DFT results

DFT-HSE06 gives the (101) surface of tetragonal Ga4GeSb2Te [I-42m] (a half-occupied layer of Te termination above Ga, from the bulk band edges) a surface ionization energy of 5.02 eV.
optB88-vdW gives the (10-10) surface of trigonal KRhSe2 [P-3m1] (9.9 Å thick film) a surface ionization energy of 3.92 eV.
DFT-HSE06 gives the (010) surface of orthorhombic praseodymium metaphosphate (PrP3O9) [C2221] (2 O termination above 2 P, from the bulk band edges) (remark: 4f levels left out) a surface ionization energy of 11.31 eV.
DFT (LDA) gives the (001) surface of monoclinic KNaZnO2 [C2/c] (4.4 Å thick film) a surface ionization energy of 4.04 eV.
HSEsol predicts that vanadium substituting for molybdenum in a sheet of MgTeMoO6 (1 out of 4) (remark: doubtful) has an ionization potential of 8.30 eV.
DFT-PBEsol gives the (100) surface of monoclinic ordered Si0.5Sn0.5 [C2] (3.8 Å thick hydrogen-passivated film) a surface ionization energy of 5.82 eV.
TM gives a freestanding sheet of monoclinic ordered Sn0.5Ge0.5SSe [Cm] (4 ML) (remark: doubtful) a surface ionization energy of 5.32 eV.
DFT-r2SCAN predicts that the (100) surface of Sr2CdPAs [Cmc21] (8.7 Å film) has a surface ionization energy of 3.72 eV.
r²SCAN+rVV10 gives the (001) surface of ottemannite Sn2S3 [Pnma] a surface ionization energy of 5.46 eV. Measurements on Sn2S3 (Pnma) find a surface ionisation energy of 4.66 eV (single crystal, 300 K, XPS).
HSE06+D3(BJ) gives a freestanding sheet of monoclinic SnPt3S4Se4 [Cm] (2 ML) (remark: doubtful) a surface ionization energy of 6.19 eV.
DFT-HSE06 gives the (10-10) surface of Li8TaNb7O24 [R3] (ending in 4 O over Li4TaNb3O4, from the bulk band edges) a surface ionization energy of 9.08 eV.
DFT-HSE06 gives the (001) surface of orthorhombic IrSbS [Pca21] (S termination above Ir, from the bulk band edges) a surface ionization energy of 5.58 eV.